Calculated properties

1. WMoSe4 (P-6m2), P-6m2 order with 50% unlike pairs: mBEEF (remark: doubtful: it includes the strain energy of another functional's geometry) formation energy per atom -0.53 eV per atom
2. Ta5Mn (C2/m): r²SCAN plasma frequency 5.81 eV, rms band velocity at the Fermi level 4.86 ×10⁵ m/s, ρ0λ product 7.55 ×10⁻¹⁶ Ω m², ħω_p,min 4.36 eV, max. plasma freq. 6.63 eV, figure of merit ρλ along the optimal transport axis 5.72 ×10⁻¹⁶ Ω m²